{"formula": "Be15CaSe8S8", "sg": "Fmm2", "xc": "r2SCANh", "volume of the unit cell [Å³]": 2120, "number of formula units Z": 4, "volume per atom [Å³]": 16.56}
{"formula": "GaPS3Se", "sg": "P1", "xc": "PET-MAD-S 1.6+D3(BJ) (machine-learned potential)", "volume of the unit cell [Å³]": 138.3, "number of formula units Z": 1}
{"formula": "lead iron osmium oxide Pb2FeOsO6", "sg": "R3", "xc": "HSE06 hybrid DFT", "volume of the unit cell (hexagonal axes, 30 atoms) [Å³]": 374.7}
{"formula": "intermetallic MgYPd2", "sg": "P4/mmm", "xc": "GGA-PBEsol", "volume of the unit cell (Z = 1) [Å³]": 73.00, "volume per atom [Å³]": 18.25}
{"formula": "MnWO4", "sg": "P2/c", "xc": "GGA-PBE", "volume of the unit cell (Z = 2) [Å³]": 139.7}
{"formula": "calcium bismuth chromium oxide CaBiCr2O6", "sg": "Pmn21", "xc": "r2SCAN+U", "volume of the unit cell [Å³]": 221.6, "number of atoms in the cell": 20}
{"formula": "antifluorite Rb2Se", "sg": "Fm-3m", "xc": "MACE-MPA-0 (machine-learned potential)", "volume of the unit cell [Å³]": 549.7, "number of formula units Z": 4, "volume per atom [Å³]": 45.81}
{"formula": "SnAgSbSe3", "sg": "P21/m", "xc": "r2SCAN+rVV10", "volume of the unit cell [Å³]": 310.7, "number of atoms in the cell": 12}
{"formula": "Mg2BC", "sg": "P63/mmc", "xc": "r2SCAN meta-GGA", "volume of the unit cell (Z = 2) [Å³]": 92.32}
{"formula": "zirconium boride ZrB8", "sg": "Cm", "xc": "r2SCAN meta-GGA", "volume of the unit cell [Å³]": 1185, "number of atoms in the cell": 144}
{"formula": "CrSbTe", "sg": "P21/c", "xc": "r2SCAN+rVV10", "volume of the unit cell [Å³]": 291.2, "number of atoms in the cell": 12}
{"formula": "silver tantalum sulfide AgTaS3", "sg": "Cmcm", "xc": "PET-OMAD-S (machine-learned potential)", "volume of the unit cell [Å³]": 357.9, "number of atoms in the cell": 20}
{"formula": "Ta2CN", "sg": "P3m1", "xc": "MS1", "volume of the unit cell [Å³]": 53.65, "number of atoms in the cell": 4}
{"formula": "zirconium rhodium aluminum antimonide Zr2Rh4AlSb", "sg": "R-3m", "xc": "r2SCAN meta-GGA", "volume of the unit cell (hexagonal axes) [Å³]": 396.6, "number of atoms in the cell": 24}
{"formula": "BeZn2STeSe", "sg": "C2", "xc": "PET-OMAD-S (machine-learned potential)", "volume of the unit cell (24 atoms) [Å³]": 506.7}
{"formula": "Ni2MnTeO6", "sg": "R3", "xc": "r2SCAN+U", "volume of the unit cell (hexagonal axes) [Å³]": 325.8, "number of formula units Z": 3, "volume per atom [Å³]": 10.86}
{"formula": "intermetallic MgCuZn", "sg": "Imma", "xc": "r2SCAN meta-GGA", "volume of the unit cell (12 atoms) [Å³]": 178.0}
{"formula": "Ga5P2AsSb2", "sg": "I-4m2", "xc": "PET-MAD-S 1.6 (machine-learned potential)", "volume of the unit cell [Å³]": 480.3, "number of atoms in the cell": 20, "volume per atom [Å³]": 24.02}
{"formula": "Mg3Cu2Si4O14", "sg": "C2/c", "xc": "r2SCAN meta-GGA", "volume of the unit cell (92 atoms) [Å³]": 1039, "volume per atom [Å³]": 11.29}
{"formula": "Ca2SbH", "sg": "P4/nmm", "xc": "HSE06 hybrid DFT", "volume of the unit cell (8 atoms) [Å³]": 183.6, "volume per atom [Å³]": 22.95}
{"formula": "AlGaCu2OSe3", "sg": "P1", "xc": "r2SCANh", "volume of the unit cell (8 atoms) [Å³]": 148.8, "volume per atom [Å³]": 18.60}
{"formula": "francium lithium mercury selenide FrLiHgSe2", "sg": "I-4m2", "xc": "mBEEF", "volume of the unit cell (Z = 2) [Å³]": 301.3, "volume per atom [Å³]": 30.13}
{"formula": "Al23GdGeSi5O48", "sg": "Pm", "xc": "r2SCAN meta-GGA", "volume of the unit cell [Å³]": 752.7, "number of formula units Z": 1}
{"formula": "InBi", "sg": "P4/nmm", "xc": "GGA-PBEsol", "volume of the unit cell [Å³]": 117.1, "number of formula units Z": 2}